[DFT-r2SCAN] Ga2Y6O [P2_1/c, no. 14]: elastic constant (C11) = 112 GPa, elastic constant (C12) = 43.5 GPa, elastic constant (C13) = 40.0 GPa, elastic constant (C22) = 89.5 GPa, elastic constant (C23) = 48.1 GPa, elastic constant (C33) = 110 GPa
[r2SCAN+U and HSE06] Sr3Fe3NbSi2O14 [P321]: elastic constant (C11) = 132 GPa, elastic constant (C12) = 73.0 GPa, elastic constant (C13) = 72.1 GPa, elastic constant (C33) = 193 GPa, elastic constant (C44) = 42.1 GPa, elastic constant (C14) = -8.6 GPa
[DFT-r2SCAN] beta-calcium tetrahydroborate [P4_2/m, no. 84]: elastic constant (C11) = 28.6 GPa, elastic constant (C12) = 12.1 GPa, elastic constant (C13) = 12.0 GPa, elastic constant (C33) = 59.4 GPa, elastic constant (C44) = 11.4 GPa, elastic constant (C66) = 12.1 GPa
[r2SCAN+rVV10] AuRb2As [Cmcm, no. 63]: elastic constant (C11) = 49.1 GPa, elastic constant (C12) = 14.1 GPa, elastic constant (C13) = 6.6 GPa, elastic constant (C22) = 46.8 GPa, elastic constant (C23) = 22.5 GPa, elastic constant (C33) = 29.8 GPa
[DFT-r2SCAN] barylite-1O (Be2BaSi2O7): elastic constant (C11) = 175 GPa, elastic constant (C12) = 54.2 GPa, elastic constant (C13) = 33.7 GPa, elastic constant (C22) = 203 GPa, elastic constant (C23) = 42.5 GPa, elastic constant (C33) = 200 GPa
[DFT-r2SCAN] Ta2NbMn3 [P4/mmm]: elastic constant (C11) = 488 GPa, elastic constant (C12) = 126 GPa, elastic constant (C13) = 126 GPa, elastic constant (C33) = 486 GPa, elastic constant (C44) = 92.0 GPa, elastic constant (C66) = 92.4 GPa
[DFT-r2SCAN] SnIn2Sc [P4/mmm, no. 123]: elastic constant (C11) = 90.7 GPa, elastic constant (C12) = 50.6 GPa, elastic constant (C13) = 53.0 GPa, elastic constant (C33) = 90.3 GPa, elastic constant (C44) = 19.3 GPa, elastic constant (C66) = 17.3 GPa
[r2SCAN+rVV10] C14H14CdN2O5S2 [C2/c]: elastic constant (C46) = -0.2 GPa
[r2SCAN+rVV10] SnCa4Se5 [C2/m, no. 12]: elastic constant (C11) = 90.8 GPa, elastic constant (C12) = 40.5 GPa, elastic constant (C13) = 31.8 GPa, elastic constant (C22) = 96.3 GPa, elastic constant (C23) = 23.5 GPa, elastic constant (C33) = 107 GPa
[r2SCAN+rVV10] C32H22Cd2N6O14 [P-1, no. 2]: elastic constant (C24) = 1.5 GPa, elastic constant (C25) = -2.5 GPa, elastic constant (C26) = -10.0 GPa, elastic constant (C34) = -2.2 GPa, elastic constant (C35) = -6.5 GPa, elastic constant (C36) = 1.0 GPa
[DFT-r2SCAN] Hf2ON2 [P1, no. 1]: elastic constant (C11) = 382 GPa, elastic constant (C12) = 150 GPa, elastic constant (C13) = 152 GPa, elastic constant (C22) = 371 GPa, elastic constant (C23) = 153 GPa, elastic constant (C33) = 372 GPa
[DFT-r2SCAN] ordered Ge0.25Si0.75O2 [P3_221, no. 154]: elastic constant (C11) = 79.2 GPa, elastic constant (C12) = 16.1 GPa, elastic constant (C13) = 19.5 GPa, elastic constant (C33) = 110 GPa, elastic constant (C44) = 53.3 GPa, elastic constant (C14) = 11.4 GPa
[DFT-r2SCAN] ZrMnMgS4 [Imma, no. 74]: elastic constant (C44) = 33.0 GPa, elastic constant (C55) = 34.0 GPa, elastic constant (C66) = 13.2 GPa
[DFT-r2SCAN] Ti2Zr2C3 [C2/m, no. 12]: elastic constant (C11) = 343 GPa, elastic constant (C12) = 101 GPa, elastic constant (C13) = 92.8 GPa, elastic constant (C22) = 411 GPa, elastic constant (C23) = 84.6 GPa, elastic constant (C33) = 366 GPa
[DFT-r2SCAN] ScY3CSb2 [Immm, no. 71]: elastic constant (C11) = 160 GPa, elastic constant (C12) = 32.8 GPa, elastic constant (C13) = 46.8 GPa, elastic constant (C22) = 158 GPa, elastic constant (C23) = 35.1 GPa, elastic constant (C33) = 161 GPa
[DFT-r2SCAN] Zn8Pd3Y3 [Immm, no. 71]: elastic constant (C44) = 28.1 GPa, elastic constant (C55) = 55.0 GPa, elastic constant (C66) = 52.8 GPa